Calculated properties

crystal	space group	case	functional	remark	result
NbPt	Pmma	-	SevenNet-0 (machine-learned potential)	-	lowest ω_opt(Γ) (< 0 if imaginary) 62.62 1/cm
ZrCuSiP	P4/nmm	-	rMS-RPBEl	doubtful: it includes the strain energy of another functional's geometry	E_f -0.73 eV/atom
AgZnInTe3	Cm	electrons	HSE06 + SOC	-	maximum S²σ/τ at room temperature 3.7 ×10¹⁰ W/(m K² s); maximum S²σ/τ at 600 K 13 ×10¹⁰ W/(m K² s); maximum S²σ/τ at 900 K 26 ×10¹⁰ W/(m K² s)
zirconium strontium oxide glass (Zr0.81Sr0.19O1.81)	-	-	r²SCAN+rVV10	a learned potential made the glass; this method failed its lab check; its conductivities tend to be low	κAF at 100 K 0.454 W/mK; κAF at 150 K 0.630 W/mK; κAF at 200 K 0.753 W/mK; κAF at 250 K 0.838 W/mK; κAF at 400 K 0.968 W/mK; κAF at 500 K 1.01 W/mK
ordered Mg0.8Cd0.2Te	P3m1	T/K = 300	r²SCAN+rVV10	-	third- to second-order force ratio F3/F2 in percent at classical thermal displacements 23; percentage contribution of four-phonon processes to the scattering of heat-carrying phonons 20
Nb3Mn2Fe	P4/mmm	-	r2SCAN	-	average Bader volume of Nb 14.4 Å³; average Bader volume of Mn 14.2 Å³; average Bader volume of Fe 14.3 Å³
Hf2Ge3	Pmmn	-	r²SCAN+rVV10	-	transport spin polarisation Pt (negative for minority spin) 0.00 %; rms Fermi velocity 6.35 10⁵ m/s; smallest principal value of the plasma frequency tensor 2.84 eV; resistivity × mean free path (ρλ) 20.0 10⁻¹⁶ Ω m²; product of bulk resistivity and mean free path along the most favourable axis 16.1 10⁻¹⁶ Ω m²; product of bulk resistivity and mean free path along the least favourable axis 37.4 10⁻¹⁶ Ω m²
RbLaUS4	Imma	-	r²SCAN+rVV10	-	average volume per atom 32.4 A^3/atom
MgP2	P4_32_12	O_P center, 8b (0.2, 0.72, 0.44)	r²SCAN with HSE06 band edges	-	unpaired-electron count n_unp at a net charge of +1 0.00; unpaired-electron count n_unp at a net charge of 0 1; unpaired-electron count n_unp at a net charge of -1 0.00
(10-13) YRh3In2 surface	P-3m1	-	r2SCAN	-	E_vac − EF 4.02 eV
La2Mg3Zn3Ge3	P-62m	-	r2SCAN	-	plasma energy 1.07 eV; r.m.s. Fermi speed 3.29 ×10⁵ m/s; ρ0 × λ 163 ×10⁻¹⁶ Ω m²; lowest Drude plasma frequency 1.01 eV; largest principal plasma frequency 1.18 eV; product of bulk resistivity and mean free path (ρ0λ) along the optimal axis 140 ×10⁻¹⁶ Ω m²
Mn2CoSn	F-43m	+2.4% strain applied along the [111] axis	PBEsol	doubtful; without LO-TO splitting	maximum zone-center phonon frequency (no LO-TO splitting) 246 1/cm
zinc orthosilicate-III	Pnma	Cl_O center, defect on 8d at 0.16, 0.55, 0.8, under the growth conditions where it forms most easily	r²SCAN with HSE06 band edges	-	defect formation energy ΔHD,q (q = +1, EF = EV) -1.54 eV; defect formation energy ΔHD,q (q = 0, EF = EV) 3.04 eV; defect formation energy ΔHD,q (q = -1, EF = EV) 7.76 eV
Ba3Sr3AuZn2	Imm2	-	r2SCAN	-	calculated band gap in the presence of spin-orbit coupling 0.00 eV
Y2PtZn	P4/mmm	-	SevenNet-l3i5 (machine-learned potential)	-	average volume per atom 22.4 A^3/atom
Te-Se-Ge glass (31 at.% Se and 5 at.% Ge, balance Te)	-	-	r²SCAN+rVV10	a learned potential made the glass	density 5.33 g/cc